Calculated properties

2H-tungsten disulphide (P6_3/mmc), Zn-for-W substitution / HSE06 (remark: further charges may be stable) / zero-phonon line energy E_ZPL for capture of a hole by the defect with charge -2 1.14 eV / structural relaxation energy after a defect of charge -2 captures a hole 0.06 eV / peak emission energy Eem for hole capture at charge -2 (if radiative) 1.08 eV / FWHM at room temperature of the luminescence from hole capture by a centre of charge -2 0.13 eV